Computed values

Hf2NiPd3Al2 [P3m1] by r2SCAN (remark: metallic, and in good metals electrons carry most of the heat) => Pugh's ductility index (B/G) 2.76, longitudinal wave speed cL 4.93 km/s, shear sound velocity 2.44 km/s, average sound speed v_avg 2.74 km/s, characteristic Debye temperature Θ 322 K, minimum lattice thermal conductivity κ_min 0.85 W/mK
CuZnF4 [C2/c] by r2SCAN => Pugh's ductility index (B/G) 2.13, longitudinal wave speed cL 4.68 km/s, shear sound velocity 2.51 km/s, average sound speed v_avg 2.81 km/s, characteristic Debye temperature Θ 372 K, minimum lattice thermal conductivity κ_min 1.1 W/mK
Ti3CrCo2 [Cmmm] by r2SCAN (remark: metallic, and in good metals electrons carry most of the heat) => Pugh's ductility index (B/G) 1.85, longitudinal wave speed cL 5.98 km/s, shear sound velocity 3.35 km/s, average sound speed v_avg 3.73 km/s, characteristic Debye temperature Θ 465 K, minimum lattice thermal conductivity κ_min 1.2 W/mK
NbPd2Au [Pmmn] by r2SCAN (remark: metallic, and in good metals electrons carry most of the heat) => Pugh's ductility index (B/G) 2.92, longitudinal wave speed cL 4.79 km/s, shear sound velocity 2.32 km/s, average sound speed v_avg 2.61 km/s, characteristic Debye temperature Θ 309 K, minimum lattice thermal conductivity κ_min 0.83 W/mK
C4H14Br2N2NiO6 [P21/c] by r2SCAN+U+rVV10 => Pugh's ductility index (B/G) 2.12, longitudinal wave speed cL 4.28 km/s, shear sound velocity 2.30 km/s, average sound speed v_avg 2.57 km/s, characteristic Debye temperature Θ 360 K, minimum lattice thermal conductivity κ_min 1.1 W/mK
YIrIn2 [Cmcm] by r2SCAN (remark: metallic, and in good metals electrons carry most of the heat) => Pugh's ductility index (B/G) 2.99, longitudinal wave speed cL 3.93 km/s, shear sound velocity 1.89 km/s, average sound speed v_avg 2.13 km/s, characteristic Debye temperature Θ 226 K, minimum lattice thermal conductivity κ_min 0.55 W/mK
alumotantite (AlTaO4) by r2SCAN => Pugh's ductility index (B/G) 1.83, longitudinal wave speed cL 7.76 km/s, shear sound velocity 4.36 km/s, average sound speed v_avg 4.85 km/s, characteristic Debye temperature Θ 671 K, minimum lattice thermal conductivity κ_min 2.0 W/mK
Nb2NiSe2S4 [C2/m] by r2SCAN+rVV10 => Pugh's ductility index (B/G) 1.79, longitudinal wave speed cL 3.94 km/s, shear sound velocity 2.23 km/s, average sound speed v_avg 2.48 km/s, characteristic Debye temperature Θ 273 K, minimum lattice thermal conductivity κ_min 0.64 W/mK
Y8CSe3S4 [R-3m] by r2SCAN (remark: metallic, and in good metals electrons carry most of the heat) => Pugh's ductility index (B/G) 1.60, longitudinal wave speed cL 5.67 km/s, shear sound velocity 3.31 km/s, average sound speed v_avg 3.67 km/s, characteristic Debye temperature Θ 392 K, minimum lattice thermal conductivity κ_min 0.88 W/mK
AlOCl [Pca21] by r2SCAN+rVV10 => Pugh's ductility index (B/G) 1.40, longitudinal wave speed cL 4.68 km/s, shear sound velocity 2.83 km/s, average sound speed v_avg 3.13 km/s, characteristic Debye temperature Θ 353 K, minimum lattice thermal conductivity κ_min 0.83 W/mK
Na4MoO5 [P-1] by r2SCAN => Pugh's ductility index (B/G) 1.43, longitudinal wave speed cL 5.42 km/s, shear sound velocity 3.26 km/s, average sound speed v_avg 3.61 km/s, characteristic Debye temperature Θ 463 K, minimum lattice thermal conductivity κ_min 1.2 W/mK
Ta7Ir6B8 [P6/m] by r2SCAN (remark: metallic, and in good metals electrons carry most of the heat) => Pugh's ductility index (B/G) 2.22, longitudinal wave speed cL 5.57 km/s, shear sound velocity 2.95 km/s, average sound speed v_avg 3.30 km/s, characteristic Debye temperature Θ 431 K, minimum lattice thermal conductivity κ_min 1.2 W/mK
NaBa4B10O18ClF2 [P21/c] by r2SCAN => Pugh's ductility index (B/G) 2.23, longitudinal wave speed cL 5.68 km/s, shear sound velocity 3.01 km/s, average sound speed v_avg 3.37 km/s, characteristic Debye temperature Θ 434 K, minimum lattice thermal conductivity κ_min 1.2 W/mK
NbVB4 [P6/mmm] by r2SCAN (remark: metallic, and in good metals electrons carry most of the heat) => Pugh's ductility index (B/G) 1.26, longitudinal wave speed cL 9.98 km/s, shear sound velocity 6.20 km/s, average sound speed v_avg 6.83 km/s, characteristic Debye temperature Θ 997 K, minimum lattice thermal conductivity κ_min 3.0 W/mK
Pd7ZnAs2 [I4/mmm] by r2SCAN (remark: metallic, and in good metals electrons carry most of the heat) => Pugh's ductility index (B/G) 3.42, longitudinal wave speed cL 4.66 km/s, shear sound velocity 2.14 km/s, average sound speed v_avg 2.41 km/s, characteristic Debye temperature Θ 286 K, minimum lattice thermal conductivity κ_min 0.79 W/mK
MnFeGe [P-3m1] by r2SCAN (remark: metallic, and in good metals electrons carry most of the heat) => Pugh's ductility index (B/G) 1.71, longitudinal wave speed cL 4.70 km/s, shear sound velocity 2.69 km/s, average sound speed v_avg 2.99 km/s, characteristic Debye temperature Θ 378 K, minimum lattice thermal conductivity κ_min 1.0 W/mK
InCrSbF6 [P1] by r2SCAN+U+rVV10 => Pugh's ductility index (B/G) 2.65, longitudinal wave speed cL 2.73 km/s, shear sound velocity 1.37 km/s, average sound speed v_avg 1.53 km/s, characteristic Debye temperature Θ 182 K, minimum lattice thermal conductivity κ_min 0.48 W/mK
V3W3Al2 [R32] by r2SCAN (remark: metallic, and in good metals electrons carry most of the heat) => Pugh's ductility index (B/G) 2.26, longitudinal wave speed cL 5.63 km/s, shear sound velocity 2.97 km/s, average sound speed v_avg 3.32 km/s, characteristic Debye temperature Θ 405 K, minimum lattice thermal conductivity κ_min 1.1 W/mK
BaMn2Al9 [P6/mmm] by r2SCAN (remark: metallic, and in good metals electrons carry most of the heat) => Pugh's ductility index (B/G) 1.32, longitudinal wave speed cL 6.32 km/s, shear sound velocity 3.88 km/s, average sound speed v_avg 4.28 km/s, characteristic Debye temperature Θ 480 K, minimum lattice thermal conductivity κ_min 1.1 W/mK
LaGaIrO6 [P-31c] by r2SCAN => Pugh's ductility index (B/G) 2.84, longitudinal wave speed cL 5.56 km/s, shear sound velocity 2.72 km/s, average sound speed v_avg 3.06 km/s, characteristic Debye temperature Θ 384 K, minimum lattice thermal conductivity κ_min 1.1 W/mK
TaNbB3 [Cmcm] by r2SCAN (remark: metallic, and in good metals electrons carry most of the heat) => Pugh's ductility index (B/G) 1.32, longitudinal wave speed cL 7.71 km/s, shear sound velocity 4.74 km/s, average sound speed v_avg 5.23 km/s, characteristic Debye temperature Θ 722 K, minimum lattice thermal conductivity κ_min 2.1 W/mK
Ba2CrO4 [P21/c] by r2SCAN+U => Pugh's ductility index (B/G) 2.25, longitudinal wave speed cL 4.39 km/s, shear sound velocity 2.32 km/s, average sound speed v_avg 2.60 km/s, characteristic Debye temperature Θ 300 K, minimum lattice thermal conductivity κ_min 0.76 W/mK
27R-SiC [R3m] by r2SCAN => Pugh's ductility index (B/G) 1.12, longitudinal wave speed cL 12.4 km/s, shear sound velocity 7.93 km/s, average sound speed v_avg 8.71 km/s, characteristic Debye temperature Θ 1191 K, minimum lattice thermal conductivity κ_min 3.3 W/mK; vs measured: SiC (phase not stated): longitudinal speed of sound 11400 m/s, transverse speed of sound 7485 m/s, or 7.485 km/s (ceramic), Debye temperature 1200 K (298 K)
Y2CoIrSi4 [Amm2] by r2SCAN (remark: metallic, and in good metals electrons carry most of the heat) => Pugh's ductility index (B/G) 2.41, longitudinal wave speed cL 5.65 km/s, shear sound velocity 2.92 km/s, average sound speed v_avg 3.27 km/s, characteristic Debye temperature Θ 378 K, minimum lattice thermal conductivity κ_min 0.97 W/mK